Experimentally, CuInSe2 (I-42d) has an electronic permittivity of 8.1. Experimentally, CuInSe2 (chalcopyrite, I-42d) has a refractive index of 2.7. Within r²SCAN and r²SCAN+rVV10, tetragonal copper indium selenide (CuInSe2) (I-42m) is found to have an electronic permittivity of 6.94, an ionic permittivity of 3.90, a refractive index of 2.64, a birefringence of 0.021, a reflectance below the gap of 0.202 and an electronic polarisability of 16.3 Å³ per formula unit.
Within optB88-vdW, monoclinic AgCu3Br2Cl6 (Cm) is found to have a theoretical band gap of 0.00 eV.
Within r2SCAN meta-GGA, orthorhombic Au6RhMg5 (Immm) is found to have an interband ε2 (0.5 eV) of 119, an interband ε2 (0.75 eV) of 54, an interband ε2 (1 eV) of 41, an interband ε2 (1.25 eV) of 34, an interband ε2 (1.5 eV) of 28 and an interband ε2 (2 eV) of 19.
Within optB88-vdW, monoclinic Sc2SrBaTe6 (Cm) is found to have a volume of 37.7 Å³ per atom.
tetragonal ZnTi2Ge (P4/mmm) was studied in HSEsol, where its volume equals 14.8 Å³ per atom.
Na2Sn2Ge2O7 (P-3) was studied in r2SCAN meta-GGA, where its energy above hull equals 0.0 meV/atom, its cohesive energy equals 4.57 eV/atom, its density equals 4.62 g/cm³ and its formation energy with spin-orbit coupling equals -1.769 eV/atom.
The Mn_Ta defect in M'-lutetium orthotantalate was studied in r²SCAN with HSE06 band edges (remark: further charges may be stable), where its emission width at 300 K (hole capture at charge -2) equals 0.69 eV.
half-Heusler TiPtGe (F-43m) (+3.6% shear strain between [001] and [110]) was studied in PBEsol+DMFT, where its largest lasting moment of a d shell in the paramagnet equals 0.000 μB and its largest instantaneous moment of a d shell equals 1.573 μB.
tetragonal Tl5Mg4Rb (P4/mmm) was studied in r2SCAN meta-GGA, where its colour CIELAB (L*) equals 88, its colour CIELAB (a*) equals 11, its colour CIELAB (b*) equals 9 and its colour CIELAB (C*) equals 14.
Within r2SCAN meta-GGA, monoclinic Al2PuCmO6 (Cm) is found to have a nearest neighbours (Al–O) of 1.89 Å, a nearest neighbours (Cm–O) of 2.39 Å and a nearest neighbours (Pu–O) of 2.40 Å.
Within r2SCAN meta-GGA, Ag on Si's site in amorphous Si3N4 (mean over sites) (remark: the same calculation in HSE06 failed its lab check in oxides; a learned potential made the glass) is found to have a transition level above valence band (0/-1) of 0.41 eV, a transition level above valence band (-1/-2) of 1.07 eV, a transition level above valence band (-2/-3) of 1.95 eV and a transition level above valence band (0/-2) of 0.74 eV.
monoclinic dicopper tin trisulfide (Cu2SnS3) (Cc) was studied in r²SCAN + SOC (remark: The undoped crystal's own electrons and holes change the coefficient by 10 μV/K or more up to 10¹⁹ per cm³ at 300 K, up to 10²⁰ at 600 K and up to 10²⁰ at 900 K, and the second set's often at heavier doping and lower temperature too. Those values, of which some even have their sign reversed, hang on the gap, and on giving electrons and holes the same relaxation time. r2SCAN usually makes a gap too narrow. HSE06 gives these bands a gap of 0.57 eV), where its undoped conductivity over relaxation time (best conducting, 300 K) equals 1.4 ×10¹⁸ per Ω m s, its undoped conductivity over relaxation time (best conducting, 600 K) equals 3.2 ×10¹⁸ per Ω m s, its undoped conductivity over relaxation time (best conducting, 900 K) equals 5.9 ×10¹⁸ per Ω m s, its undoped conductivity over relaxation time (second, 300 K) equals 0.72 ×10¹⁸ per Ω m s, its undoped conductivity over relaxation time (second, 600 K) equals 2.1 ×10¹⁸ per Ω m s and its undoped conductivity over relaxation time (second, 900 K) equals 3.8 ×10¹⁸ per Ω m s.